r2SCAN+rVV10 run on C20H24Cl4N2O4Pd [P-1] finished: number of electrons in occupied 2p states per C atom = 2.8, barycentre of the filled part of the C 2p band referenced to the valence band edge Ev = -5.37 eV, number of electrons in occupied 2p states per O atom = 4.8, barycentre of the filled part of the O 2p band referenced to the valence band edge Ev = -4.98 eV, number of electrons in occupied 3p states per Cl atom = 5.5, barycentre of the filled part of the Cl 3p band referenced to the valence band edge Ev = -2.14 eV
r2SCAN+U run on monoclinic Co₂IO₆ [P2/m] finished: number of electrons in occupied 3d states per Co atom = 7.0, barycentre of the filled part of the Co 3d band referenced to the valence band edge Ev = -3.46 eV, number of electrons in occupied 5p states per I atom = 1.4, barycentre of the filled part of the I 5p band referenced to the valence band edge Ev = -6.89 eV, number of electrons in occupied 2p states per O atom = 5.0, barycentre of the filled part of the O 2p band referenced to the valence band edge Ev = -3.28 eV
r2SCAN+U+rVV10 run on monoclinic RbNaMnBr₄ [P2₁/m] finished: number of electrons in occupied 4p states per Rb atom = 6.0, barycentre of the filled part of the Rb 4p band referenced to the valence band edge Ev = -9.70 eV, number of electrons in occupied 3d states per Mn atom = 5.2, barycentre of the filled part of the Mn 3d band referenced to the valence band edge Ev = -2.97 eV, number of electrons in occupied 4p states per Br atom = 5.7, barycentre of the filled part of the Br 4p band referenced to the valence band edge Ev = -1.67 eV
r2SCAN run on orthorhombic La₂VN₃ [Immm] finished: number of electrons in occupied 5d states per La atom = 1.5, occupied La 5d band centre relative to EF = -2.76 eV, number of electrons in occupied 4f states per La atom = 0.2, occupied La 4f band centre relative to EF = -2.09 eV, number of electrons in occupied 3d states per V atom = 3.2, occupied V 3d band centre relative to EF = -2.66 eV
r2SCAN+rVV10 run on CsSnH [P21/m] finished: number of electrons in occupied 1s states per H atom = 1.2, barycentre of the filled part of the H 1s band referenced to the valence band edge Ev = -4.51 eV
r2SCAN run on Y3NiIr2In3 [P-62m] finished: number of electrons in occupied 5s states per In atom = 1.1, occupied In 5s band centre relative to EF = -6.02 eV, number of electrons in occupied 5p states per In atom = 2.2, occupied In 5p band centre relative to EF = -2.81 eV
r2SCAN run on Mg2Pd4Ga3 [C2/m] finished: number of electrons in occupied 4d states per Pd atom = 9.4, occupied Pd 4d band centre relative to EF = -3.63 eV, number of electrons in occupied 4s states per Ga atom = 1.2, occupied Ga 4s band centre relative to EF = -7.10 eV, number of electrons in occupied 4p states per Ga atom = 2.5, occupied Ga 4p band centre relative to EF = -3.60 eV
r2SCAN+rVV10 run on tetragonal Ba₈Bi₅At [I-4] finished: number of electrons in occupied 5p states per Ba atom = 6.0, barycentre of the filled part of the Ba 5p band referenced to the valence band edge Ev = -13.73 eV, number of electrons in occupied 6s states per Bi atom = 1.8, barycentre of the filled part of the Bi 6s band referenced to the valence band edge Ev = -9.44 eV, number of electrons in occupied 6p states per Bi atom = 4.9, barycentre of the filled part of the Bi 6p band referenced to the valence band edge Ev = -0.95 eV
r2SCAN run on rhombohedral Ti₃MnCo₄ [R-3m] finished: number of electrons in occupied 3d states per Ti atom = 3.0, occupied Ti 3d band centre relative to EF = -2.40 eV, number of electrons in occupied 3d states per Mn atom = 5.6, occupied Mn 3d band centre relative to EF = -2.73 eV, number of electrons in occupied 3d states per Co atom = 7.8, occupied Co 3d band centre relative to EF = -2.48 eV
r2SCAN run on tetragonal ScPd₄Ag₃ [I4/mmm] finished: number of electrons in occupied 3d states per Sc atom = 1.7, occupied Sc 3d band centre relative to EF = -2.92 eV, number of electrons in occupied 4d states per Pd atom = 9.4, occupied Pd 4d band centre relative to EF = -2.67 eV, number of electrons in occupied 4d states per Ag atom = 9.8, occupied Ag 4d band centre relative to EF = -4.70 eV
r2SCAN+rVV10 run on tetragonal LaScSb [P4/nmm] finished: number of electrons in occupied 5s states per Sb atom = 1.5, occupied Sb 5s band centre relative to EF = -9.71 eV, number of electrons in occupied 5p states per Sb atom = 3.8, occupied Sb 5p band centre relative to EF = -3.02 eV
r2SCAN+rVV10 run on monoclinic SnSbS₂Br [P2₁/m] finished: number of electrons in occupied 5s states per Sn atom = 1.8, barycentre of the filled part of the Sn 5s band referenced to the valence band edge Ev = -5.29 eV, number of electrons in occupied 5p states per Sn atom = 1.7, number of electrons in occupied 5s states per Sb atom = 1.9, barycentre of the filled part of the Sb 5s band referenced to the valence band edge Ev = -8.08 eV, number of electrons in occupied 5p states per Sb atom = 2.3